DFT results

r²SCAN gives CoGaNb (space group R3m) a magnetic moment per formula unit of 0.00 μB.
r2SCAN+U predicts that Ni3O4 (space group C2/m) has a magnetic moment per formula unit of 0.00 μB.